r²SCAN predicts that MoTiN (space group I41md) has a unit cell volume of 143.4 Å³ and a number of formula units Z of 4.
MACE-MPA-0 (machine-learned potential) gives NiPdLa4O8 (space group C2/m) (remark: not the ground state) a unit cell volume of 423.6 Å³ and a number of formula units Z of 2.
r2SCAN+D4 gives beta-TeI a unit cell volume of 635.5 Å³, a number of atoms in the cell of 16 and a volume per atom of 39.72 Å³.
r²SCAN gives BiAgKF5 (space group C2/c) a unit cell volume (32 atoms) of 595.2 Å³.